{"formula": "ZrGe₂", "sg": "Cmcm", "xc": "DFT (PBEsol)", "unit cell volume (12 atoms) [Å³]": 213.1}
{"formula": "Zn₂Ga₂O₅", "sg": "P6₃/mmc", "xc": "DFT (r2SCAN)", "unit cell volume [Å³]": 196.0, "number of atoms in the cell": 18}
{"formula": "WCo₅", "sg": "P6̄2m", "xc": "DFT (PBEsol)", "unit cell volume [Å³]": 65.32, "number of atoms in the cell": 6}
{"formula": "AuSbTe", "sg": "C2/m", "xc": "r²SCAN+rVV10", "unit cell volume [Å³]": 310.0, "number of formula units Z": 4}
{"formula": "Ca7YCu6O12Cl4", "sg": "Amm2", "xc": "r²SCAN+rVV10", "unit cell volume [Å³]": 808.2, "number of atoms in the cell": 60}
{"formula": "Mo₅Al", "sg": "Cmmm", "xc": "DFT (PBEsol)", "unit cell volume [Å³]": 181.8, "number of formula units Z": 2}
{"formula": "Li₂CaSnS₄", "sg": "Pmn2₁", "xc": "DFT (PBEsol)", "unit cell volume [Å³]": 371.5, "number of formula units Z": 2, "volume per atom [Å³]": 23.22}
{"formula": "LaPd₄Zn", "sg": "P6̄m2", "xc": "DFT (r2SCAN)", "unit cell volume (Z = 1) [Å³]": 109.9}
{"formula": "Na₃AuS₂", "sg": "R3̄c", "xc": "DFT (r2SCAN)", "unit cell volume (hexagonal axes, Z = 6) [Å³]": 832.3}
{"formula": "CdGaBiTe", "sg": "Cm", "xc": "hybrid DFT (HSE06)", "unit cell volume (8 atoms) [Å³]": 269.1}
{"formula": "Pb4Bi2PN", "sg": "Amm2", "xc": "DFT (PBEsol)", "unit cell volume [Å³]": 427.7, "number of formula units Z": 2}
{"formula": "FeRuO₄", "sg": "P2/c", "xc": "r²SCAN+U", "unit cell volume [Å³]": 124.1, "number of atoms in the cell": 12, "volume per atom [Å³]": 10.34}
{"formula": "La₂MnIrN₄", "sg": "I4₁/acd", "xc": "DFT (r2SCAN)", "unit cell volume (128 atoms) [Å³]": 1843}
{"formula": "SrZnF4", "sg": "I41/a", "xc": "DFT (PBE)", "unit cell volume [Å³]": 362.9, "number of formula units Z": 4, "volume per atom [Å³]": 15.12}
{"formula": "MnCoP", "sg": "Pnma", "xc": "PET-OMat-S (machine-learned potential)", "unit cell volume (Z = 4) [Å³]": 135.6}
{"formula": "AlGa3N2Sb2", "sg": "P3m1", "xc": "DFT-LDA", "unit cell volume (8 atoms) [Å³]": 141.1, "volume per atom [Å³]": 17.64}
{"formula": "SrCu₃O₃", "sg": "P1", "xc": "DFT (r2SCAN)", "unit cell volume [Å³]": 198.4, "number of atoms in the cell": 14}
{"formula": "Al₄As₂O₉", "sg": "Pbam", "xc": "DFT (r2SCAN)", "unit cell volume (30 atoms) [Å³]": 337.8}
{"formula": "Ce₂Sb", "sg": "I4/mmm", "xc": "MACE-MPA-0 (machine-learned potential)", "unit cell volume [Å³]": 351.3, "number of atoms in the cell": 12, "volume per atom [Å³]": 29.27}
{"formula": "Al4ZrNbO10", "sg": "Amm2", "xc": "DFT (r2SCAN)", "unit cell volume (32 atoms) [Å³]": 350.9, "volume per atom [Å³]": 10.97}
{"formula": "MnOs₂Al₃", "sg": "Cmmm", "xc": "hybrid DFT (HSE06)", "unit cell volume (Z = 2) [Å³]": 164.9}
{"formula": "Sm2Rh4InPb", "sg": "P4/mmm", "xc": "DFT (PBE)", "unit cell volume (Z = 1) [Å³]": 155.2}
{"formula": "Cu₆GeO₈", "sg": "R3̄m", "xc": "r²SCAN+U", "unit cell volume (hexagonal axes, Z = 3) [Å³]": 562.0}
{"formula": "PtAg₂", "sg": "P6₃/mmc", "xc": "DFT (r2SCAN)", "unit cell volume [Å³]": 98.04, "number of formula units Z": 2, "volume per atom [Å³]": 16.34}